tetragonal Au2KP (I-42d, No. 122) was studied in HSE06 (remark: doubtful), where its calculated Eg^dir equals 1.469 eV and its hole effective mass mh* harmonically averaged over directions equals 0.349 m0.
orthorhombic TaGaO4 (Cmmm, No. 65) (uniaxially strained by +1% along [100]) was studied in WC, where its calculated Eg^dir equals 1.944 eV.